At the r²SCAN level, the (10$\bar{1}$1) surface plane of 6H-BaO$_{3}$Ru in P6$_{3}$/mmc, hexagonal (BaO termination above Ba$_{2}$O$_{6}$) shows a work function of 3.0 eV.

At the HSE level, the (11-20) surface of ScPdGa in P-6m2 (10.9 Å film) shows a work function of 4.3 eV.

At the r²SCAN level, the (0001) surface plane of hexagonal IrTa$_{3}$Zr$_{2}$ in P6$_{3}$/mmc, hexagonal (Ir termination above Zr) shows a work function of 3.6 eV.

At the GGA-PBEsol level, the (010) surface plane of monoclinic C$_{4}$TaW$_{2}$Zr in P2$_{1}$/m, monoclinic (7.8 Å film) shows a work function of 4.1 eV.

According to r²SCAN, the (201) surface plane of orthorhombic BiCuS in Pnma, orthorhombic has a work function of 4.3 eV.

According to r²SCAN+SOC, the (010) surface of Y6PtZn5 in Cmmm (14.9 Å film) has a work function of 3.6 eV.

At the r²SCAN level, the (213) surface plane of tetragonal Rh$_{2}$SnTi in I4/mmm, tetragonal shows a work function of 4.0 eV.

At the HSE level, Cl substituting for Se (next to 2 Hf and 1 Te) in a sheet of HfSe$_{4}$Te (1 in 24) shows a work function of 4.7 eV.

At the r²SCAN level, the (10$\bar{1}$0) surface plane of trigonal AgAsO$_{6}$Se in P312, trigonal (Se termination above 2 O) shows a work function of 6.5 eV.

At the r²SCAN level, the (111) surface plane of C15 Laves phase BaRh$_{2}$ (a half-occupied layer of Rh termination above Ba) shows a work function of 2.0 eV.

At the r²SCAN level, the (100) surface plane of orthorhombic PdSi$_{3}$Y$_{2}$ in Fmmm, orthorhombic (PdSi$_{3}$ termination above 2 Y) shows a work function of 5.1 eV.

At the r²SCAN+SOC level, the (11$\bar{2}$0) surface plane of rhombohedral GaHf$_{2}$N in R$\bar{3}$m, rhombohedral (9.5 Å film) shows a work function of 3.4 eV.

At the r²SCAN level, the (100) surface of Hf4TiC5 in I4/m (ending in TiC over HfC) shows a work function of 4.2 eV.

At the r²SCAN level, the (110) surface of Pd5Ge in C2/m (8.9 Å film) shows a work function of 5.0 eV.

According to HSE, a (001) film of CaPdIn2 (about 8 Å thick) has a work function of 3.8 eV.

At the r²SCAN+rVV10 level, the (01$\bar{1}$1) surface plane of trigonal Bi$_{2}$Hg in P$\bar{3}$m1, trigonal shows a work function of 4.1 eV.